Compound & Symmetry & experiment & Method & Remark & Formation energy from the elements [eV atom⁻¹] \\
\hline
CuSc3O5 & P3m1 & - & r²SCAN & - & -3.23 \\
tetragonal Pd$_5$PtCu$_4$ & P4/mmm & - & r²SCAN & - & -0.09 \\
La2MnAlO6 & P4/mmm & - & r2SCAN+U & - & -3.31 \\
orthorhombic La$_5$V$_3$O$_7$S$_6$ & Pmmn & - & r²SCAN & - & -2.80 \\
WNi3 & I4/mmm & - & MACE-MPA-0 (machine-learned potential) & - & -0.08 \\
tetragonal AuGaSe$_2$ & P4$_2$/m & - & r²SCAN & - & -0.44 \\
orthorhombic Cu$_2$ZnO$_3$ & Pmmn & - & r2SCAN+U & - & -1.06 \\
Ti2(CN2)3 & P6322 & - & r²SCAN & - & -0.53 \\
Na4TiSe4 & C2/c & - & r2SCAN+rVV10 & - & -1.33 \\
α-copper indium selenide & - & formation enthalpy -200 kJ/mol & GAM & - & -0.32 \\
cubic Fe$_3$IrN & Pm$\bar{3}$m & - & PET-OMat-S (machine-learned potential) & - & -0.03 \\
Ti5AlPb2 & I4/mcm & - & r²SCAN & - & -0.24 \\
cubic Ag$_{26}$CrF$_{27}$ & Fm$\bar{3}$m & - & r²SCAN & - & -1.24 \\
CsCl-type VFe & - & - & r²SCAN & - & -0.06 \\
NpCo2 & Fd-3m & - & r²SCAN & - & 0.20 \\
trigonal MoCu$_2$Au$_2$ & P$\bar{3}$m1 & - & PBEsol & - & 0.16 \\
orthorhombic Y$_3$Ir & Pnma & - & r²SCAN & - & -0.60 \\
hexagonal YCu$_3$B$_2$ & P6/mmm & - & PET-OMat-S (machine-learned potential) & - & 0.02 \\
orthorhombic HfNbC & Pmn2$_1$ & - & PET-OMat-S (machine-learned potential) & - & -0.59 \\
O3-NaRhO$_2$ & - & - & r²SCAN & - & -1.35 \\
triclinic Sr$_2$YF$_7$ & P1 & - & r²SCAN & - & -4.36 \\
GdCuSn & P63mc & - & r²SCAN & - & -0.63 \\
orthorhombic Ge$_5$C & Imm2 & - & r2SCAN-L & - & 0.30 \\
trigonal dicobalt nitride (Co$_2$N) & P$\bar{3}$1m & - & r²SCAN & doubtful & 0.16 \\